Calculated properties

At the phonons alone in r²SCAN, at 300 K level, HfTa6Mo5 (space group P4/mmm) shows a mean free path of conduction electrons at 300 K with the r2SCAN meta-GGA of 5.8 nm.